Calculated properties

| crystal | symmetry | theory | remark | magnetic moment per formula unit [μB] |
|---|---|---|---|---|
| BiNi₃Se₆ | R-3 | r2SCAN | - | 0.00 |
| Rh₂IrH₂ | I4/mmm | PBEsol | - | 0.00 |
| CsNaO | P2₁/c | r2SCAN+rVV10 | - | 0.00 |
| Nb₅Co | Cmmm | r2SCAN+rVV10 | - | 0.84 |
| Ba8W3Re2O24 | R-3m | r2SCAN | - | 0.00 |
| FrAm(PO4)2 | C2/m | r2SCAN | - | 4.00 |
| Y₂HgH₂ | I4/mmm | r2SCAN | - | 0.00 |
| Mn₅Fe₂Co₃ | P4/mmm | LDA | another spin order may be lower | 18.17 |